r²SCAN predicts that hexagonal Y3Ir2AuIn3 intermetallic [P-62m] has a highest phonon energy ħω_max of 23 meV.